| Compound | Symmetry | System | Functional | Remark | Result |
|---|---|---|---|---|---|
| orthorhombic ordered Sr0.5Ca0.5Mg2ZnSn | Amm2, No. 38 | - | PET-MAD-S 1.6 (machine-learned potential) | - | volume 25 Å^3/atom |
| hexagonal Ba2RhTaO6 | P63/mmc, No. 194 | - | DFT (r2SCAN) | - | Fröhlich coupling constant α for holes 5.51; mean polar LO phonon energy 56 meV |
| tetragonal LaYCo4B4 | P4/mmm, No. 123 | - | DFT (r2SCAN) | - | elastic stiffness constant C11 325 GPa; elastic stiffness constant C12 98.6 GPa; elastic stiffness constant C13 79.1 GPa; elastic stiffness constant C33 202 GPa; elastic stiffness constant C44 80.9 GPa; elastic stiffness constant C66 149 GPa |
| monoclinic VMo2Te6 | C2/m, No. 12 | - | r²SCAN+rVV10 | - | monolayer thickness excluding van der Waals radii 4.07 Å; interlayer spacing in the crystal 6.80 Å; closest atomic contact between neighboring layers 3.90 Å |
| orthorhombic PtAg5 | Cmmm, No. 65 | - | DFT (r2SCAN) | - | unscreened Drude plasma frequency ħω_p 6.79 eV; minimum unscreened ħω_p over polarizations 6.41 eV; localised surface plasmon Q factor (−ε_1/ε_2) for 633 nm light 1.0; solar absorptance α_s (opaque) 26 %; T_lum (film thickness 10 nm) 38 %; hyperbolic bandwidth 0.00 eV |
| cubic VRuAs | F-43m, No. 216 | - | DFT (r2SCAN) | - | B_0 198 GPa |
| tetragonal BeCdGe2P4 | I-4, No. 82 | - | hybrid DFT (HSE06) | - | theoretical direct band gap 2.01 eV; bandgap calculated with spin–orbit coupling (SOC) 1.68 eV; mass density 4.08 g/cc; energy relative to competing phases 46 meV/atom |
| tetragonal MgGa9Al2 | P4/mmm, No. 123 | - | DFT (r2SCAN) | - | closest Ga–Al contact distance 2.85 Å; d_NN(Ga–Ga) 2.87 Å; closest Mg–Ga contact distance 2.94 Å |
| cubic Li2BeCl4 | Fd-3m, No. 227 | - | r²SCAN0 | - | total magnetic moment per atom 0.0 μ_B/atom |
| rhombohedral Sb4Te3 | R-3m, No. 166 | T = 300 K | r²SCAN+rVV10 | metallic, and in good metals electrons carry most of the heat; the lattice part leaves out scattering by electrons, so may be too high | κ_lat 1.6 W m-1 K-1; κ_L (isotopically pure) 1.6 W m-1 K-1; κ_L at 100 nm grain size 1.4 W m-1 K-1; lattice thermal diffusivity α_L 1.3 mm²/s; constant-volume heat capacity 1.26 MJ/(m³ K); heat-capacity-weighted mean anharmonic linewidth relative to frequency (%) 2.5 |
| Ca4Sb2N | I4/mmm | - | r²SCAN+rVV10 | - | elastic stiffness constant C11 103 GPa; elastic stiffness constant C12 25.2 GPa; elastic stiffness constant C13 28.3 GPa; elastic stiffness constant C33 102 GPa; elastic stiffness constant C44 17.5 GPa; elastic stiffness constant C66 38.6 GPa |
| hexagonal ZrNb2AlB8 | P6/mmm, No. 191 | - | DFT (r2SCAN) | - | imaginary part of the dielectric constant due to interband transitions at 3 eV 16; imaginary part of the dielectric constant due to interband transitions at 5 eV 9.3 |
| tetragonal RhAu8 | I4/mmm, No. 139 | +1.5% strain applied along the [001] axis | DFT (r2SCAN) | - | volume 17 Å^3/atom |
| tetragonal gallium bismuthide | P4/nmm, No. 129 | - | r²SCAN+rVV10 | - | ΔH_f 0.1 eV per atom |
| shortite Na2Ca2(CO3)3 | - | - | DFT (r2SCAN) | - | c_V(298 K) 0.857 J g⁻¹ K⁻¹ |
| orthorhombic Zr2FeSi | Amm2, No. 38 | - | r²SCAN + spin-orbit coupling | - | MCA constant 0.29 MJ/m³; magnetocrystalline anisotropy energy 0.13 meV per magnetic atom |